Computed values

crystal	symmetry	functional	result
hexagonal lanthana	-	PET-OMat-S (machine-learned potential)	cell volume 82.94 Å³; number of formula units Z 1
monoclinic intermetallic BaBi<sub>2</sub>	C2/m	r²SCAN	cell volume 481.5 Å³; number of formula units Z 4
orthorhombic vanadium dioxyfluoride	Imma	HSE06	cell volume (16 atoms) 195.8 Å³
monoclinic calcium magnesium antimonide (CaMg<sub>2</sub>Sb<sub>2</sub>)	C2/m	PBEsol	cell volume 278.6 Å³; number of atoms in the cell 10; volume per atom 27.86 Å³
tetragonal Al<sub>2</sub>CuPN<sub>4</sub>	I-4	r²SCAN	cell volume 158.7 Å³; number of atoms in the cell 16
monoclinic BaZrAs<sub>2</sub>O<sub>8</sub>	C2/m	r²SCAN	cell volume (24 atoms) 385.0 Å³
hexagonal sodium silver phosphide (Na<sub>2</sub>AgP)	P6<sub>3</sub>/mmc	HSE06	cell volume 162.9 Å³; number of atoms in the cell 8
tetragonal In<sub>2</sub>GeS	I-42d	r²SCAN	cell volume (16 atoms) 444.6 Å³
cubic Sr<sub>4</sub>SeS<sub>3</sub>	Pm-3m	PBE	cell volume 229.8 Å³; number of formula units Z 1
orthorhombic HgGeS	Pmmn	PET-OMAD-S+D3(BJ) (machine-learned potential)	cell volume 123.3 Å³; number of formula units Z 2; volume per atom 20.54 Å³
tetragonal strontium ruthenium niobium oxide (Sr<sub>2</sub>RuNbO<sub>6</sub>)	I4/m	PBEsol	cell volume 247.2 Å³; number of atoms in the cell 20
orthorhombic Sc<sub>2</sub>K<sub>2</sub>O<sub>2</sub>TeS	Pmm2	r²SCAN	cell volume 206.7 Å³; number of formula units Z 1
Cs3Na2LiSb2	P63/mmc	r²SCAN	cell volume (16 atoms) 664.8 Å³
ZnHfN2	Pna21	r²SCAN	cell volume 213.9 Å³; number of formula units Z 4
hexagonal intermetallic Na<sub>2</sub>LaCeSn<sub>2</sub>	P-6m2	r²SCAN	cell volume (Z = 1) 181.0 Å³
monoclinic lithium hexafluorophosphate	P2<sub>1</sub>/c	r2SCAN+rVV10	cell volume (Z = 4) 351.0 Å³